orthorhombic potassium uranate (K2UO4) (Pbam, No. 55) by DFT (r2SCAN) => c-axis hole effective mass 4.8 m₀, hole effective mass along the b axis 5.3 m₀, hole effective mass along the a axis 9.6 m₀